r²SCAN+rVV10 run on Ba2NiPdSb2 (P-6m2) finished: magnetic moment = 0.09 μB/atom
PBEsol run on CrCu5 (Cmmm) finished: magnetic moment = 0.61 μB/atom
vdW-DF2 run on MnFe5Pt2 (Pmmm) (remark: doubtful: it relaxed to a cell whose proportions differ from the given one's by over 8%) finished: magnetic moment = 2.23 μB/atom
r²SCAN+D3(BJ) run on ZrV3S5Te3 (P3m1) finished: magnetic moment = 0.31 μB/atom
r2SCAN run on Fe3Co3Zn2 (Amm2) finished: magnetic moment = 1.66 μB/atom
r2SCAN run on MnRu2Ga (R-3m), biaxially strained by +1.5% in the (10-10) plane, cell otherwise fixed finished: magnetic moment = 0.00 μB/atom
LDA run on Y2C electride finished: magnetic moment = 0.00 μB/atom
r²SCAN+U run on Li2AgNiF6 (P1) finished: magnetic moment = 0.10 μB/atom
r²SCAN+U run on Y2MgCoO6 (R-3) finished: magnetic moment = 0.00 μB/atom
r²SCAN+U run on Cs2PbCuF6 (I4/mmm) finished: magnetic moment = 0.00 μB/atom
r2SCAN run on Ca7CuPt2O12 (C2) finished: magnetic moment = 0.05 μB/atom
r2SCAN run on Ti4Zn2N (Fd-3m) finished: magnetic moment = 0.00 μB/atom